Computed values

Task: estimate the HSE06 result for tetragonal ordered Mg0.5Hg0.5Te (P-4m2) (-0.5% biaxial strain in the (001) plane).
Answer: min. optical phonon freq. at Γ (imag. as negative) 34.27 cm⁻¹

Q: What does PBEsol give for tetragonal AuNi5 (P4/mmm)?
A: The min. optical phonon freq. at Γ (imag. as negative) is 78.85 cm⁻¹.

Q: What does r2SCAN+D4 give for ZnIn3AsS4 (P1)?
A: The min. optical phonon freq. at Γ (imag. as negative) is 69.12 cm⁻¹, the relative permittivity ε_r (electronic contribution, averaged over directions) is 6.367 and the directionally averaged long-wavelength refractive index is 2.523.

Q: What does PBEsol give for tetragonal SnTi2 (I4/mmm) (+3.6% shear strain between [001] and [100])?
A: The min. optical phonon freq. at Γ (imag. as negative) is 190.4 cm⁻¹.

Q: What does rVV10 give for triclinic AsPO2F6 (P-1)?
A: The min. optical phonon freq. at Γ (imag. as negative) is 39.80 cm⁻¹.

Task: estimate the PBEsol result for monoclinic InTl3Ba4As4 (Cm).
Answer: min. optical phonon freq. at Γ (imag. as negative) 44.23 cm⁻¹

Task: estimate the PET-MAD-S 1.6 (machine-learned potential) result for cubic IrNbTaTi (F-43m) (-1.5% biaxial strain in the (001) plane, other dimensions held).
Answer: min. optical phonon freq. at Γ (imag. as negative) 137.1 cm⁻¹

Q: What does r²SCAN give for hexagonal La2O3 (P-3m1) (+3% uniaxial strain along [11-20], other dimensions held)?
A: The min. optical phonon freq. at Γ (imag. as negative) is 97.77 cm⁻¹, the relative permittivity ε_r (electronic contribution, averaged over directions) is 4.435 and the directionally averaged long-wavelength refractive index is 2.106.
In the lab, unstrained La2O3 (P-3m1) shows an electronic permittivity of 4 (refractive index squared) and a refractive index of 2.

Task: estimate the HSE12 result for tetragonal Ni2BaP2 (I4/mmm) (+3.6% biaxial strain in the (001) plane, other dimensions held) (remark: doubtful: it relaxed to a cell whose proportions differ from the given one's by over 8%).
Answer: min. optical phonon freq. at Γ (imag. as negative) -70.13 cm⁻¹

Task: estimate the PET-OMAD-S (machine-learned potential) result for rhombohedral RhLuH6 (R-3m).
Answer: min. optical phonon freq. at Γ (imag. as negative) -531.0 cm⁻¹

Q: What does CHGNet 0.3.0 (machine-learned potential) give for monoclinic Au2Pt (C2/m) (-2.4% uniaxial strain along [100])?
A: The min. optical phonon freq. at Γ (imag. as negative) is 27.23 cm⁻¹.

Q: What does r²SCAN give for trigonal BiCdRbF6 (P312)?
A: The min. optical phonon freq. at Γ (imag. as negative) is -51.06 cm⁻¹, the relative permittivity ε_r (electronic contribution, averaged over directions) is 2.204, the directionally averaged long-wavelength refractive index is 1.485 and the birefringence Δn (n_e − n_o) is -0.107.

Task: estimate the r²SCAN result for Ta2TiSi3C6 (P3m1) (+3.6% shear strain between [0001] and [11-20]).
Answer: min. optical phonon freq. at Γ (imag. as negative) 47.86 cm⁻¹

Q: What does CHGNet 0.3.0 (machine-learned potential) give for trigonal RuLiF6 (P312) (+3% biaxial strain in the (11-20) plane)?
A: The min. optical phonon freq. at Γ (imag. as negative) is 77.90 cm⁻¹.

Task: estimate the PBEsol result for orthorhombic Al5PtMoNb (Pmm2).
Answer: min. optical phonon freq. at Γ (imag. as negative) 107.0 cm⁻¹, electron-phonon coupling parameter 0.341 and conduction-electron mean free path at 300 K 5.575 nm

Q: What does PBEsol give for CaAg4P2 (R-3m)?
A: The min. optical phonon freq. at Γ (imag. as negative) is 61.61 cm⁻¹.

Q: What does rev-vdW-DF2 give for 1T-hafnium diselenide (P-3m1) (-1% uniaxial strain along [11-20])?
A: The min. optical phonon freq. at Γ (imag. as negative) is 93.74 cm⁻¹, the isotropic average of the lattice thermal conductivity tensor at 300 K is 7.519 W m⁻¹ K⁻¹, the phonon thermal conductivity κ_ph in the plane normal to c at 300 K is 10.19 W m⁻¹ K⁻¹, the phonon thermal conductivity along the c-axis at 300 K is 2.173 W m⁻¹ K⁻¹ and the direction-averaged lattice contribution to the thermal conductivity at 300 K with every element isotopically pure is 7.595 W m⁻¹ K⁻¹.

Task: estimate the HSE06 result for hexagonal zirconium dialuminide (P6/mmm).
Answer: min. optical phonon freq. at Γ (imag. as negative) 151.0 cm⁻¹

Task: estimate the SevenNet-l3i5 (machine-learned potential) result for monoclinic Sn3Ba2O8 (C2/m) (-1.5% biaxial strain in the (001) plane).
Answer: min. optical phonon freq. at Γ (imag. as negative) 89.64 cm⁻¹

Task: estimate the PBEsol result for tetragonal beryllium sulfide (P42/mnm).
Answer: min. optical phonon freq. at Γ (imag. as negative) 65.84 cm⁻¹, isotropic average of the lattice thermal conductivity tensor at 300 K 71.67 W m⁻¹ K⁻¹, phonon thermal conductivity κ_ph in the plane normal to c at 300 K 56.76 W m⁻¹ K⁻¹, phonon thermal conductivity along the c-axis at 300 K 101.5 W m⁻¹ K⁻¹ and direction-averaged lattice contribution to the thermal conductivity at 300 K with every element isotopically pure 75.34 W m⁻¹ K⁻¹

Q: What does r²SCAN give for trigonal WInAlO6 (P312) (-1% biaxial strain in the (10-10) plane)?
A: The min. optical phonon freq. at Γ (imag. as negative) is 110.3 cm⁻¹, the relative permittivity ε_r (electronic contribution, averaged over directions) is 5.223 and the directionally averaged long-wavelength refractive index is 2.285.

Task: estimate the SevenNet-l3i5 (machine-learned potential) result for orthorhombic AlFe2Zr2 (Immm).
Answer: min. optical phonon freq. at Γ (imag. as negative) 130.3 cm⁻¹

Q: What does PET-MAD-S 1.6+D3(BJ) (machine-learned potential) give for triclinic Hg2AsI2 (P-1) (at 2 GPa)?
A: The min. optical phonon freq. at Γ (imag. as negative) is 29.38 cm⁻¹.

Task: estimate the r²SCAN result for β-ZrSi (Cmcm) (+1.2% uniaxial strain along [010]).
Answer: min. optical phonon freq. at Γ (imag. as negative) 161.1 cm⁻¹